Calculated properties

TlSnVBr$_6$ (space group P312)
functional: r²SCAN+U+rVV10
unit-cell volume (Z = 1): 298.1 Å³
volume per atom: 33.12 Å³